| compound | symmetry | system | theory | calculated band gap Eg [eV] |
|---|---|---|---|---|
| SrIr2B2 | #70 | - | OFR2 | 0.00 |
| Na6CoSe4 | #186 | - | hybrid DFT (HSE06) | 2.83 |
| Gd2Ti1.25Sn0.75O7 | #227 | random solid solution | hybrid DFT (HSE06) | 4.77 |
| quadruple perovskite YCu3Fe4O12 | #204 | - | hybrid DFT (HSE06) | 2.07 |